Calculated properties

Q: What does r2SCAN with HSE06 band edges give for a Nb-site vacancy (V$_{\mathrm{Nb}}$) in strontium metaniobate (SrNb$_2$O$_6$) in P2$_1$/c (site multiplicity 4, Wyckoff letter e, coordinates 0.48 0.03 0.36)?
A: The ZPL position for hole capture by a center of charge -1 is 2.34 eV, the E$_{rel}$ (h⁺ capture at q = -1) is 1.53 eV, the mean energy of the phonons coupled to hole capture by a centre of charge -1 is 39 meV, the HR factor S, lower limit (h⁺ capture, charge state -1) is 39.3, the crossing-point barrier for nonradiative multiphonon hole capture by the center in charge state -1 is 0.10 eV and the luminescence band maximum for radiative capture of a hole by the defect with charge -1 is 0.80 eV.

Task: estimate the r2SCAN with HSE06 band edges result for Li on Mg's site in Mg3WO6 in R-3.
Answer: ZPL (e⁻ capture at q = 0) 3.37 eV, relaxation energy E$_{rel}$ (electron capture, initial charge 0) 1.60 eV, mean energy of the phonons coupled to electron capture by a center of charge 0 50 meV, Huang–Rhys factor S (lower bound, electron capture, q = 0) 32.1, classical electron capture barrier ΔE$_b$ (initial charge 0) 0.49 eV and peak emission energy E$_{em}$ for electron capture at charge 0 (if radiative) 1.77 eV

Task: estimate the r2SCAN+rVV10 with HSE06 band edges result for N substituting for S (N$_{\mathrm{S}}$) in Tl$_2$SiS$_3$ in P$\bar{1}$ (Wyckoff site 2i, x = 0.48, y = 0.75, z = 1.0) (remark: further charges may be stable).
Answer: ZPL (e⁻ capture at q = 0) 2.17 eV, relaxation energy E$_{rel}$ (electron capture, initial charge 0) 0.56 eV, mean energy of the phonons coupled to electron capture by a center of charge 0 55 meV, classical electron capture barrier ΔE$_b$ (initial charge 0) 1.15 eV, peak emission energy E$_{em}$ for electron capture at charge 0 (if radiative) 1.61 eV and PL FWHM (300 K, electron capture, initial charge 0) 0.47 eV

Q: What does r2SCAN with HSE06 band edges give for an O-site vacancy (V$_{\mathrm{O}}$) in AgC$_3$O$_5$N$_5$ in P2$_1$/c (site multiplicity 4, Wyckoff letter e, coordinates 0.1 0.66 0.47) (remark: Its formation energy is below zero at every Fermi level, so either the crystal takes up this defect in bulk, or a competing phase that would limit it isn't listed)?
A: The ZPL (e⁻ capture at q = +1) is 1.96 eV, the relaxation energy E$_{rel}$ (electron capture, initial charge +1) is 0.38 eV, the mean energy of the phonons coupled to electron capture by a center of charge +1 is 79 meV, the classical electron capture barrier ΔE$_b$ (initial charge +1) is 1.64 eV, the peak emission energy E$_{em}$ for electron capture at charge +1 (if radiative) is 1.58 eV and the PL FWHM (300 K, electron capture, initial charge +1) is 0.43 eV.

Q: What does r2SCAN with HSE06 band edges give for a Li-site vacancy (V$_{\mathrm{Li}}$) in lithium orthothioborate (Li$_3$BS$_3$) in Pnma (on the 8d position, fractional coordinates 0.17, 0.51, 0.6) (remark: further charges may be stable)?
A: The ZPL (e⁻ capture at q = 0) is 2.73 eV, the relaxation energy E$_{rel}$ (electron capture, initial charge 0) is 0.91 eV, the mean energy of the phonons coupled to electron capture by a center of charge 0 is 49 meV, the Huang–Rhys factor S (lower bound, electron capture, q = 0) is 18.8, the classical electron capture barrier ΔE$_b$ (initial charge 0) is 0.90 eV and the peak emission energy E$_{em}$ for electron capture at charge 0 (if radiative) is 1.82 eV.

Q: What does r2SCAN+rVV10 with HSE06 band edges give for Sb on In's site in InAl2Sb3 in Cc (remark: further charges may be stable)?
A: The ZPL (e⁻ capture at q = +1) is 0.87 eV, the relaxation energy E$_{rel}$ (electron capture, initial charge +1) is 0.12 eV, the mean energy of the phonons coupled to electron capture by a center of charge +1 is 24 meV, the Huang–Rhys factor S (lower bound, electron capture, q = +1) is 4.9, the classical electron capture barrier ΔE$_b$ (initial charge +1) is 1.18 eV and the peak emission energy E$_{em}$ for electron capture at charge +1 (if radiative) is 0.75 eV.

Task: estimate the r2SCAN with HSE06 band edges result for interstitial Mg (Mg$_{\mathrm{i}}$) in high-pressure clinoenstatite (magnesium metasilicate) in C2/c (remark: further charges may be stable).
Answer: ZPL position for hole capture by a center of charge 0 3.89 eV, E$_{rel}$ (h⁺ capture at q = 0) 1.81 eV, mean energy of the phonons coupled to hole capture by a centre of charge 0 84 meV, HR factor S, lower limit (h⁺ capture, charge state 0) 21.7, crossing-point barrier for nonradiative multiphonon hole capture by the center in charge state 0 0.60 eV and luminescence band maximum for radiative capture of a hole by the defect with charge 0 2.08 eV

Task: estimate the r2SCAN with HSE06 band edges result for Sb on Ge's site in Sr2MgGe2O7 in P-421m.
Answer: ZPL position for hole capture by a center of charge 0 3.42 eV, E$_{rel}$ (h⁺ capture at q = 0) 1.60 eV, mean energy of the phonons coupled to hole capture by a centre of charge 0 50 meV, HR factor S, lower limit (h⁺ capture, charge state 0) 31.8 and luminescence band maximum for radiative capture of a hole by the defect with charge 0 1.82 eV